{"compound": "ZnSeO3", "space_group": "P21/c", "method": "DFT (r2SCAN)", "isochoric heat capacity (50 K) [J/(mol K)]": 22.0, "isochoric heat capacity (100 K) [J/(mol K)]": 48.0, "isochoric heat capacity (200 K) [J/(mol K)]": 79.0, "isochoric heat capacity (298 K) [J/(mol K)]": 96.0, "isochoric heat capacity (600 K) [J/(mol K)]": 115.0, "isochoric heat capacity (1000 K) [J/(mol K)]": 121.0}
{"compound": "IrCrTaTi", "space_group": "F-43m", "method": "DFT (r2SCAN)", "energy above hull [meV/atom]": 55, "cohesive energy [eV/atom]": 6.30, "states at Fermi level [per eV per atom]": 0.22, "unenhanced Sommerfeld coefficient [mJ/(mol K²)]": 2.12, "density [g/cm³]": 13.27, "formation energy with spin-orbit coupling [eV/atom]": -0.505}
{"compound": "AgH3C5O3S", "space_group": "P-1", "method": "DFT (r2SCAN)", "isochoric heat capacity (50 K) [J/(mol K)]": 39, "isochoric heat capacity (100 K) [J/(mol K)]": 69, "isochoric heat capacity (200 K) [J/(mol K)]": 114, "isochoric heat capacity (298 K) [J/(mol K)]": 151, "isochoric heat capacity (600 K) [J/(mol K)]": 229, "isochoric heat capacity (1000 K) [J/(mol K)]": 273}
{"compound": "NiCuAgF6", "space_group": "P-31c", "method": "r2SCAN+U", "isochoric heat capacity (50 K) [J/(mol K)]": 40.5, "isochoric heat capacity (100 K) [J/(mol K)]": 96.3, "isochoric heat capacity (200 K) [J/(mol K)]": 166.5, "isochoric heat capacity (298 K) [J/(mol K)]": 193.5, "isochoric heat capacity (600 K) [J/(mol K)]": 216.0, "isochoric heat capacity (1000 K) [J/(mol K)]": 221.4}
{"compound": "CrNdGe3", "space_group": "P63/mmc", "method": "DFT (r2SCAN)", "isochoric heat capacity (50 K) [J/(mol K)]": 40.0, "isochoric heat capacity (100 K) [J/(mol K)]": 83.5, "isochoric heat capacity (200 K) [J/(mol K)]": 111.0, "isochoric heat capacity (298 K) [J/(mol K)]": 118.5, "isochoric heat capacity (600 K) [J/(mol K)]": 123.0, "isochoric heat capacity (1000 K) [J/(mol K)]": 124.0}
{"compound": "Ta2Ga3Al", "space_group": "C2/m", "method": "DFT (r2SCAN)", "energy above hull [meV/atom]": 120, "cohesive energy [eV/atom]": 4.85, "states at Fermi level [per eV per atom]": 0.29, "unenhanced Sommerfeld coefficient [mJ/(mol K²)]": 4.08, "density [g/cm³]": 9.71, "formation energy with spin-orbit coupling [eV/atom]": -0.184}
{"compound": "Ca2PdCu3Ge4", "space_group": "P-4m2", "method": "DFT (r2SCAN)", "energy above hull [meV/atom]": 49, "cohesive energy [eV/atom]": 3.99, "states at Fermi level [per eV per atom]": 0.40, "unenhanced Sommerfeld coefficient [mJ/(mol K²)]": 9.5, "density [g/cm³]": 6.28}
{"compound": "Zn7Co", "space_group": "Fm-3m", "method": "DFT (r2SCAN)", "energy above hull [meV/atom]": 74, "cohesive energy [eV/atom]": 1.87, "states at Fermi level [per eV per atom]": 0.39, "unenhanced Sommerfeld coefficient [mJ/(mol K²)]": 7.28, "density [g/cm³]": 8.08}
{"compound": "GaMoZr2", "space_group": "P4/mmm", "method": "DFT (r2SCAN)", "energy above hull [meV/atom]": 93, "cohesive energy [eV/atom]": 5.31, "states at Fermi level [per eV per atom]": 0.52, "unenhanced Sommerfeld coefficient [mJ/(mol K²)]": 4.96, "density [g/cm³]": 7.77}
{"compound": "NbTiSr2O6", "space_group": "C2/m", "method": "PBEsol+DMFT", "electronic heat capacity coefficient γ [mJ/(mol K²)]": 8.03}
{"compound": "PtY4PS2", "space_group": "P2/m", "method": "DFT (r2SCAN)", "energy above hull [meV/atom]": 86, "cohesive energy [eV/atom]": 5.83, "states at Fermi level [per eV per atom]": 0.51, "unenhanced Sommerfeld coefficient [mJ/(mol K²)]": 9.68, "density [g/cm³]": 5.94, "formation energy with spin-orbit coupling [eV/atom]": -1.894}
{"compound": "Mn2Ni9Sn", "space_group": "P4/mmm", "method": "DFT (r2SCAN)", "energy above hull [meV/atom]": 15, "cohesive energy [eV/atom]": 4.46, "states at Fermi level [per eV per atom]": 0.52, "unenhanced Sommerfeld coefficient [mJ/(mol K²)]": 14.9, "density [g/cm³]": 8.98, "formation energy with spin-orbit coupling [eV/atom]": -0.164}